First-principles data

r²SCAN+rVV10 gives C26H18Cl6N2O2 (P-1) a calculated least direct gap of 2.18 eV.
DFT (LDA) predicts that BGaInP3 (Cm, No. 8) has a calculated band gap of 0.4 eV.
r²SCAN+rVV10 gives C16H12CdO5 (P2/c) an electron density of states mass of 3.4 m_e, an effective density of conduction states at 300 K of 1.6e+20 per cm³, a distance to the next conduction band of 0.24 eV, a hole mass of 2.9 m_e, a hole density of states mass of 2.7 m_e and an effective density of valence states at 300 K of 1.1e+20 per cm³.
r²SCAN + SOC gives In4SnS8 (indium tin sulfide) (R3m, No. 160) (remark: The undoped crystal's own electrons and holes change the coefficient by 10 μV/K or more up to 10¹⁸ per cm³ at 600 K and up to 10¹⁹ at 900 K, and the second set's often at heavier doping and lower temperature too. Those values, of which some even have their sign reversed, hang on the gap, and on giving electrons and holes the same relaxation time. r2SCAN usually makes a gap too narrow. HSE06 gives these bands a gap of 1.26 eV) a undoped carriers of each sign (600 K) of 5.7e+16 per cm³ and a undoped carriers of each sign (900 K) of 1.2e+18 per cm³.
r²SCAN+rVV10 with HSE06 band edges gives monoclinic Ni3Sn4(001)/cubic Mg3NF3(100) (remark: this method failed a lab check: a barrier's change between two metals on one substrate) an electron barrier of 2.53 eV and a hole barrier of 2.95 eV.
DFT (r2SCAN) predicts that Y8CuGe5 (I-4) has an electrons per atom (filled shells, Y 4d) of 2.0, a band centre from the Fermi level (filled shells, Y 4d) of -1.96 eV, an electrons per atom (filled shells, Cu 3d) of 9.7, a band centre from the Fermi level (filled shells, Cu 3d) of -3.16 eV, an electrons per atom (filled shells, Ge 4s) of 1.4 and a band centre from the Fermi level (filled shells, Ge 4s) of -8.21 eV.
PET-MAD-S 1.6 (machine-learned potential) gives A15 SnV3 a formation energy of -0.1 eV per atom. As measured, it has a formation enthalpy of -66.9 kJ/mol (cubic, 298 K).
PBEsol+D3(BJ) predicts that rock-salt FRb (remark: doubtful) has a hole mass (harmonic mean over directions) of 2.418 m_e.